Computed values

compound  space group  functional  remark  result
A15 Nb$_{3}$Sb  -  LAK  -  unit cell volume 155.4 Å³; number of atoms in the cell 8; volume per atom 19.42 Å³
wurtzite zinc monoselenide  P6$_{3}$mc, #186  DFT (PBEsol)  -  unit cell volume 89.30 Å³; number of formula units Z 2; volume per atom 22.32 Å³
BaMn2Al9  C2/c  DFT (PBE)  -  conventional cell volume 926.4 Å³; number of formula units Z 4
CuPt-ordered Ga$_{2}$AsSb  R3m, #160  DFT (PBEsol)  -  unit cell volume (hexagonal axes) 307.4 Å³; number of atoms in the cell 12; volume per atom 25.62 Å³
monoclinic Bi$_{6}$MgO$_{16}$S$_{2}$  C2, #5  r2SCAN meta-GGA  -  unit cell volume (Z = 2) 729.0 Å³; volume per atom 14.58 Å³
orthorhombic Al$_{7}$Ag  Fmmm, #69  PET-OMat-S (machine-learned potential)  -  unit cell volume (32 atoms) 534.3 Å³
triclinic BiSbS$_{4}$  P1, #1  PET-OMAD-S+D3(BJ) (machine-learned potential)  -  unit-cell volume 256.9 Å³; number of formula units Z 2; volume per atom 21.41 Å³
Hf2TiNbN4  I-4m2  r2SCAN meta-GGA  -  unit cell volume 174.8 Å³; number of formula units Z 2
CrCuAl  P4/nmm  r2SCAN+rVV10  -  cell volume V (6 atoms) 73.21 Å³
WSTe  R3m  r2SCAN+rVV10  -  conventional cell volume (hexagonal axes, 9 atoms) 193.8 Å³; volume per atom 21.53 Å³
orthorhombic AgFr$_{4}$Br$_{3}$  Cmmm, #65  HSE06 hybrid DFT  -  volume of the conventional unit cell (Z = 2) 871.2 Å³; volume per atom 54.45 Å³
orthorhombic Ga$_{2}$In$_{2}$As$_{3}$Sb  Cmm2, #35  r2SCAN meta-GGA  -  unit-cell volume 433.7 Å³; number of formula units Z 2
rhombohedral AlInAg$_{6}$  R-3, #148  r2SCAN+SOC  -  volume of the unit cell (hexagonal axes) 436.3 Å³; number of formula units Z 3
Mg3HgSTe3  P3m1  PET-OMat-S (machine-learned potential)  -  unit cell volume (8 atoms) 256.0 Å³
B2 ScCd  Pm-3m  DFT (PBEsol)  -  unit cell volume (2 atoms) 42.35 Å³
triclinic Zn$_{2}$HgMgTe$_{3}$Se  P1, #1  HSE06 hybrid DFT  -  unit cell volume (8 atoms) 239.9 Å³; volume per atom 29.98 Å³
tetragonal elemental selenium  P4$_{2}$/mnm, #136  rev-vdW-DF2  doubtful: the k-mesh, or the interpolation on it, may be too coarse  cell volume V 100.8 Å³; number of atoms in the cell 4; volume per atom 25.19 Å³
Y2ThS4  Cmmm  r2SCAN meta-GGA  -  unit cell volume 344.7 Å³; number of atoms in the cell 14
tetragonal BiRuMg  P4/nmm, #129  r2SCAN meta-GGA  -  volume of the conventional unit cell (Z = 2) 124.7 Å³
hexagonal Al$_{3}$CuNi$_{2}$Y$_{3}$  P-62m, #189  DFT (PBEsol)  -  cell volume (Z = 1) 160.9 Å³
monoclinic AlInPAs  Pm, #6  DFT (PBEsol)  -  unit cell volume 192.2 Å³; number of formula units Z 2
TiCuAl2  P4/mmm  DFT (PBEsol)  -  cell volume V 57.23 Å³; number of formula units Z 1
Mo3CoPt2Si3  P3m1  PET-OMat-S (machine-learned potential)  -  volume of the conventional unit cell 145.7 Å³; number of atoms in the cell 9
Pb4TeSe3  Pm-3m  r2SCAN meta-GGA  -  volume of the conventional unit cell 247.8 Å³; number of formula units Z 1; volume per atom 30.97 Å³